DFT results

crystal	space group	case	theory	result
Ba<sub>2</sub>H<sub>2</sub>O<sub>2</sub>ClBr	P3m1	-	SevenNet-0 (machine-learned potential)	frequency of the lowest Γ-point optical mode (negative values denote imaginary frequencies) 29.79 cm^-1
Zn<sub>2</sub>PtAg	P4/mmm	-	SevenNet-l3i5 (machine-learned potential)	frequency of the lowest Γ-point optical mode (negative values denote imaginary frequencies) -27.96 cm^-1
InGa<sub>3</sub>Al<sub>2</sub>As<sub>6</sub>	Cm	-	HSE06 hybrid DFT	frequency of the lowest Γ-point optical mode (negative values denote imaginary frequencies) 49.85 cm^-1
VMoSe<sub>4</sub>	P-6m2	-	DFT-LDA	frequency of the lowest Γ-point optical mode (negative values denote imaginary frequencies) 27.32 cm^-1
WNi<sub>3</sub>	P6<sub>3</sub>/mmc	-	HISS	frequency of the lowest Γ-point optical mode (negative values denote imaginary frequencies) 101.3 cm^-1
PbSr<sub>3</sub>S<sub>4</sub>	P4/mmm	-	GGA-PBEsol	frequency of the lowest Γ-point optical mode (negative values denote imaginary frequencies) 41.65 cm^-1; relative permittivity ε<sub>r</sub> (electronic contribution, averaged over directions) 7.064; zero-frequency electronic refractive index (directional average) 2.658
InGa4P2Sb3	R3m	-	GGA-PBEsol	frequency of the lowest Γ-point optical mode (negative values denote imaginary frequencies) 32.86 cm^-1
Y3Te2Se	P-3m1	-	HSE06 hybrid DFT	frequency of the lowest Γ-point optical mode (negative values denote imaginary frequencies) 86.94 cm^-1
RuGa<sub>2</sub>	Fddd	-	HSE06 hybrid DFT	frequency of the lowest Γ-point optical mode (negative values denote imaginary frequencies) 76.21 cm^-1
Ge<sub>2</sub>SeTe	R3m	-1.5% uniaxial strain along [1-100]	rVV10	frequency of the lowest Γ-point optical mode (negative values denote imaginary frequencies) 44.06 cm^-1
MgPt<sub>2</sub>Ga	P4/mmm	-	HSE06 hybrid DFT	frequency of the lowest Γ-point optical mode (negative values denote imaginary frequencies) 83.79 cm^-1
LaMnSi<sub>3</sub>	I4mm	-	HSE12s	frequency of the lowest Γ-point optical mode (negative values denote imaginary frequencies) 121.4 cm^-1
HfZr<sub>3</sub>Pd<sub>2</sub>	P4mm	at 8 GPa	GGA-PBEsol	frequency of the lowest Γ-point optical mode (negative values denote imaginary frequencies) 79.21 cm^-1
SrMgS2O8	R-3	+3% biaxial strain in the (0001) plane	HSE06 hybrid DFT	frequency of the lowest Γ-point optical mode (negative values denote imaginary frequencies) 59.35 cm^-1
AlB<sub>4</sub>P<sub>3</sub>As<sub>2</sub>	R3m	at 1.5 GPa	r2SCAN meta-GGA	frequency of the lowest Γ-point optical mode (negative values denote imaginary frequencies) 91.54 cm^-1
K<sub>2</sub>HgPbO<sub>4</sub>	P2/m	-	r2SCAN meta-GGA	frequency of the lowest Γ-point optical mode (negative values denote imaginary frequencies) 52.48 cm^-1